First-principles data

When Zr3TiSe8 [R-3m] is calculated with r2SCAN+rVV10, the unit cell volume (hexagonal axes, 36 atoms) is 917.6 Å³. We ran DFT-r2SCAN on X2-Y2SiO5 [C2/c] and found that its unit cell volume is 857.6 Å³ and its number of formula units Z is 8. When MgGa2SnN4 [I-42m] is calculated with DFT (LDA), the unit cell volume (Z = 2) is 198.6 Å³. We ran optB88-vdW on AuIn2AsS2 [I-4m2] and found that its unit cell volume (Z = 2) is 323.6 Å³. We ran DFT-r2SCAN on Cu12ZnGa3 [P4/mmm] and found that its unit cell volume (16 atoms) is 193.3 Å³. When CePtSn [F-43m] is calculated with DFT-r2SCAN, the unit cell volume is 299.9 Å³, the number of atoms in the cell is 12 and the volume per atom is 24.99 Å³. When NaHgTe [C2/m] is calculated with PET-MAD-S 1.6 (machine-learned potential) (remark: doubtful: it relaxed to a cell whose proportions differ from the given one's by over 8%), the unit cell volume (12 atoms) is 405.1 Å³. When CdHgS2 [P3m1] is calculated with PET-OMat-S (machine-learned potential), the unit cell volume is 106.4 Å³ and the number of formula units Z is 1. When chalcopyrite ZnSiP2 is calculated with PET-MAD-S 1.6+D3(BJ) (machine-learned potential), the unit cell volume is 298.1 Å³ and the number of formula units Z is 4. When Sn2SSe [P4/mmm] is calculated with DFT-PBE, the unit cell volume is 105.5 Å³ and the number of atoms in the cell is 4. When MgCdO2 [P3m1] is calculated with SevenNet-0 (machine-learned potential), the unit cell volume is 58.32 Å³ and the number of formula units Z is 1. We ran DFT-r2SCAN on KIr2P2 [I4/mmm] and found that its unit cell volume (10 atoms) is 202.6 Å³ and its volume per atom is 20.26 Å³. We ran PET-OMat-S (machine-learned potential) on ordered InP0.8As0.2 [R3m] and found that its unit cell volume (hexagonal axes, 30 atoms) is 812.0 Å³ and its volume per atom is 27.07 Å³. We ran DFT-PBEsol on HfTi3C4 [Pm-3m] and found that its unit cell volume is 84.45 Å³ and its number of formula units Z is 1. We ran DFT-PBEsol on SbPS4 [C2221] and found that its unit cell volume (Z = 4) is 603.4 Å³ and its volume per atom is 25.14 Å³. We ran DFT-r2SCAN on CsLiSO4 [P31c] and found that its unit cell volume (Z = 2) is 229.2 Å³. We ran DFT-PBEsol on Co2Ir3NiAl6 [Pm] and found that its unit cell volume is 149.9 Å³ and its number of atoms in the cell is 12. When LaMnIn5 [P4/mmm] is calculated with DFT-r2SCAN, the unit cell volume (Z = 1) is 176.9 Å³. When Ba3Fe2TeO9 [P63mc] is calculated with r2SCAN+U, the unit cell volume is 413.1 Å³ and the number of formula units Z is 2. When SrLaNi2S6 [Fm-3m] is calculated with DFT-r2SCAN, the unit cell volume is 758.2 Å³, the number of formula units Z is 4 and the volume per atom is 18.95 Å³. When Ca3Bi2 [R-3c] is calculated with MACE-MPA-0 (machine-learned potential), the unit cell volume (hexagonal axes) is 1155 Å³, the number of formula units Z is 6 and the volume per atom is 38.51 Å³. We ran DFT-r2SCAN on La2YAu3 [Cmmm] and found that its unit cell volume (Z = 2) is 305.6 Å³. We ran DFT-PBEsol on In3AsSb2 [P3m1] and found that its unit cell volume (Z = 1) is 194.9 Å³. We ran DFT-PBEsol on PtCu3 [P-6m2] and found that its unit cell volume is 50.02 Å³ and its number of atoms in the cell is 4. We ran PBE+U on AgMnZrO4 [Imma] and found that its unit cell volume is 377.7 Å³, its number of formula units Z is 4 and its volume per atom is 13.49 Å³. We ran r2SCAN+rVV10 on AlI3 [P21/c] and found that its unit cell volume (16 atoms) is 654.9 Å³. We ran optPBE-vdW on RuFe2AlC [P4/mmm] and found that its unit cell volume is 58.09 Å³, its number of atoms in the cell is 5 and its volume per atom is 11.62 Å³. When RbK2H3 [Immm] is calculated with DFT-r2SCAN, the unit cell volume (Z = 2) is 289.6 Å³ and the volume per atom is 24.13 Å³. We ran DFT-r2SCAN on YPd6Cu6 [Immm] and found that its unit cell volume (26 atoms) is 369.5 Å³. When Sc2HfC2 [R-3m] is calculated with DFT-r2SCAN, the unit cell volume (hexagonal axes, Z = 3) is 238.5 Å³. When Al4P3N [Amm2] is calculated with PET-OMAD-S (machine-learned potential), the unit cell volume (Z = 2) is 280.2 Å³ and the volume per atom is 17.51 Å³. When MoRe2B4 [Immm] is calculated with DFT-r2SCAN, the unit cell volume (14 atoms) is 133.3 Å³.